Calculated properties

| Crystal | Space group | Case | Functional | Remark | Result |
|---|---|---|---|---|---|
| tetragonal AuAg<sub>2</sub>In | I4/mmm, No. 139 | - | r2SCAN | - | density of states within about 0.2 eV of the Fermi level 0.275 states/eV per atom; mean Fermi velocity 12.02 10⁵ m/s; Drude plasma energy (mean over directions) 8.229 eV; Drude plasma energy (in the basal plane) 8.632 eV; Drude plasma energy (along c) 7.357 eV; resistivity times mean free path, ρλ (mean over directions) 10.20 10⁻¹⁶ Ω m² |
| trigonal In<sub>2</sub>GaN<sub>2</sub>As | P3m1, No. 156 | +4.5% shear strain between [1-100] and [11-20] | HSE06 | - | density of states within about 0.2 eV of the Fermi level 0.050 states/eV per atom; energy relative to the unstrained cell 5.620 meV/atom; shear stress 2.397 GPa |
| tetragonal TaNi<sub>2</sub>Cu | I-4m2, No. 119 | - | LDA | - | density of states within about 0.2 eV of the Fermi level 0.939 states/eV per atom; mean Fermi velocity 2.079 10⁵ m/s |
| monoclinic TiPtRu<sub>2</sub>Si<sub>4</sub> | Pm, No. 6 | - | LDA | - | density of states within about 0.2 eV of the Fermi level 0.314 states/eV per atom |
| trigonal InTe<sub>2</sub> | P-3m1, No. 164 | - | rev-vdW-DF2 | - | density of states within about 0.2 eV of the Fermi level 0.600 states/eV per atom; mean Fermi velocity 7.267 10⁵ m/s; shear modulus (Hill average) 15.77 GPa; Young's modulus (Hill average) 42.36 GPa; elastic constant C11 68.42 GPa; elastic constant C12 31.80 GPa |
| trigonal ordered Zr<sub>1.5</sub>Ti<sub>0.5</sub>CSn | P3m1, No. 156 | - | SOGGA11 | - | density of states within about 0.2 eV of the Fermi level 0.452 states/eV per atom |
| rhombohedral PdNi<sub>3</sub>GeSi<sub>3</sub> | R3, No. 146 | +2% uniaxial strain along [11-20] | PBEsol | - | density of states within about 0.2 eV of the Fermi level 0.353 states/eV per atom; energy relative to the unstrained cell 1.442 meV/atom; uniaxial stress, positive in tension 1.877 GPa |
| HfZr7 | Immm | - | SCAN+rVV10 | - | density of states within about 0.2 eV of the Fermi level 1.005 states/eV per atom |
| orthorhombic CSi<sub>5</sub> | Imm2, No. 44 | - | LDA | - | density of states within about 0.2 eV of the Fermi level 0.065 states/eV per atom |
| tetragonal V<sub>5</sub>S<sub>2</sub> | I4/mmm, No. 139 | - | r²SCAN+SOC | - | density of states within about 0.2 eV of the Fermi level 0.730 states/eV per atom |
| Co2Al2Si | P-3m1 | -2% uniaxial strain along [0001] | r²SCAN+rVV10 | - | density of states within about 0.2 eV of the Fermi level 0.583 states/eV per atom; energy relative to the unstrained cell 4.953 meV/atom; uniaxial stress, positive in tension -6.407 GPa |
| rhombohedral Ba<sub>2</sub>Pt<sub>2</sub>Al(10-10) surface | R-3m, No. 166 | 7.5 Å film | LDA | - | density of states within about 0.2 eV of the Fermi level 0.632 states/eV per atom |
| trigonal NiSiP<sub>2</sub>(11-20) surface | P3m1, No. 156 | 3.4 Å film | LDA | - | density of states within about 0.2 eV of the Fermi level 0.652 states/eV per atom |
| tetragonal V<sub>3</sub>AgCu | I4mm, No. 107 | - | MS-B86bl | - | density of states within about 0.2 eV of the Fermi level 0.803 states/eV per atom |
| tetragonal HfCu | P4/nmm, No. 129 | - | PBEsol | - | density of states within about 0.2 eV of the Fermi level 0.529 states/eV per atom; mean Fermi velocity 4.917 10⁵ m/s; shear modulus (Hill average) 61.53 GPa; Young's modulus (Hill average) 160.9 GPa; elastic constant C11 197.3 GPa; elastic constant C12 97.74 GPa |
| Ba2As | Fm-3m | - | HSEsol | - | density of states within about 0.2 eV of the Fermi level 0.469 states/eV per atom; mean Fermi velocity 5.248 10⁵ m/s |
| tetragonal Ni<sub>3</sub>P<sub>2</sub> | P-4m2, No. 115 | on the lattice of Rh3P2 | PBEsol | - | density of states within about 0.2 eV of the Fermi level 0.737 states/eV per atom |
| cubic Pd<sub>7</sub>Ga | Fm-3m, No. 225 | on the lattice of Pd7Sn | SOGGA | - | density of states within about 0.2 eV of the Fermi level 1.404 states/eV per atom |
| ScZr8 | I4/mmm | (001) surface, 4.4 Å film | r2SCAN | doubtful | density of states within about 0.2 eV of the Fermi level 1.304 states/eV per atom |
| tetragonal TaNi<sub>4</sub>Al<sub>5</sub> | P4/mmm, No. 123 | +1.5% biaxial strain in the (001) plane, other dimensions held | PBEsol | - | density of states within about 0.2 eV of the Fermi level 0.413 states/eV per atom; energy relative to the unstrained cell 6.115 meV/atom; mean in-plane stress, positive in tension 5.309 GPa |
| tetragonal Ta<sub>4</sub>WC<sub>4</sub> | I4/m, No. 87 | - | AM05 | - | density of states within about 0.2 eV of the Fermi level 0.250 states/eV per atom |
| TaMo7 | P4/mmm | - | MS-PBEl | - | density of states within about 0.2 eV of the Fermi level 0.500 states/eV per atom |
| Hf5C4N | R-3m | - | PBEsol | - | density of states within about 0.2 eV of the Fermi level 0.156 states/eV per atom |
| monoclinic BaAuAgSnGe | C2, No. 5 | - | r2SCAN | - | density of states within about 0.2 eV of the Fermi level 0.343 states/eV per atom |